Lu2O [P-3m1] by r2SCAN → cell volume V 55.60 Å³, number of atoms in the cell 3
B2 PtAl [#221] by LAK → cell volume V 29.27 Å³, number of atoms in the cell 2
fcc Nb by PBEsol → cell volume V (4 atoms) 73.32 Å³
CO$_2$ [#225] by rev-vdW-DF2 → cell volume V (Z = 4) 89.93 Å³
Zr$_5$Te$_4$ [#87] by SevenNet-l3i5 (machine-learned potential) → cell volume V 461.0 Å³, number of atoms in the cell 18
InRh12Sb10Se13 [P1] by r2SCAN+rVV10 → cell volume V 709.9 Å³, number of atoms in the cell 36
CdGeO$_3$ [#167] by PBEsol → cell volume V (hexagonal axes, Z = 6) 312.1 Å³, volume per atom 10.40 Å³
ZnBiI [Cmcm] by r2SCAN+D3(BJ)-ATM → cell volume V 432.6 Å³, number of atoms in the cell 12
HBO$_2$ [#4] by r2SCAN+rVV10 → cell volume V 50.16 Å³, number of atoms in the cell 8
Ruddlesden–Popper antiperovskite Li$_7$O$_2$Br$_3$ by r2SCAN → cell volume V 334.1 Å³, number of formula units Z 2
chalcopyrite LiGaTe$_2$ by MS2 → cell volume V (16 atoms) 474.6 Å³
MnNiRhAl [F-43m] by r2SCAN → cell volume V 206.6 Å³, number of formula units Z 4, volume per atom 12.91 Å³
Tb$_2$Mg$_3$Ni$_2$ [#65] by r2SCAN → cell volume V (Z = 2) 300.2 Å³, volume per atom 21.44 Å³
W$_2$PtSe$_2$Te$_4$ [#156] by rev-vdW-DF2 → cell volume V 221.5 Å³, number of atoms in the cell 9, volume per atom 24.61 Å³
InSn$_4$Te$_5$ [#166] by r2SCAN+rVV10 → cell volume V (hexagonal axes, 30 atoms) 934.8 Å³
Mg2Cd2SSeTe2 [Pmm2, no. 25] by PBE → cell volume V 243.2 Å³, number of formula units Z 1
Rb$_2$Ca$_2$AsSb [#99] by PBEsol+D3(BJ) → cell volume V 207.6 Å³, number of formula units Z 1, volume per atom 34.61 Å³
Ti$_4$AlCNO [#44] by MACE-MPA-0 (machine-learned potential) → cell volume V (32 atoms) 371.4 Å³, volume per atom 11.61 Å³
defect chalcopyrite CdIn$_2$Te$_4$ [#82] by HSE06 → cell volume V 509.9 Å³, number of formula units Z 2
TiW$_4$ [#166] by HSE06 → cell volume V (hexagonal axes) 236.2 Å³, number of formula units Z 3
MgZn$_3$Se$_4$ [#160] by LDA → cell volume V (hexagonal axes) 546.4 Å³, number of formula units Z 3
TlIn$_2$Cl$_3$ [#63] by vdW-DF-cx → cell volume V 684.7 Å³, number of formula units Z 4
Cr$_4$O$_5$ [#63] by MACE-MPA-0 (machine-learned potential) → cell volume V 382.1 Å³, number of atoms in the cell 36
Li$_2$B$_{12}$H$_{12}$ [#14] by r2SCAN → cell volume V (Z = 2) 462.3 Å³
LiInSn$_5$ [#119] by r2SCAN → cell volume V (Z = 2) 436.8 Å³
TlSbF$_6$ [#148] by r2SCAN (remark: doubtful: two programs disagree under PBEsol) → cell volume V (hexagonal axes) 387.4 Å³, number of formula units Z 3, volume per atom 16.14 Å³
La$_2$ZrScBiSb [#44] by vdW-DF-cx → cell volume V (12 atoms) 341.5 Å³, volume per atom 28.46 Å³
Cu6AgAu5 [Cmmm] by r2SCAN → cell volume V (Z = 2) 348.0 Å³
Ru2CoPtSi8 [R3m] by PBEsol → cell volume V (hexagonal axes) 519.5 Å³, number of atoms in the cell 36
In3GaTeSe3 [Cm] by PET-OMAD-S+D3(BJ) (machine-learned potential) → cell volume V (16 atoms) 441.3 Å³
IrPtGeSi [#31] by PET-MAD-S 1.6 (machine-learned potential) → cell volume V 122.3 Å³, number of atoms in the cell 8
Ge$_4$SiC$_3$ [#156] by LDA → cell volume V 110.9 Å³, number of formula units Z 1, volume per atom 13.86 Å³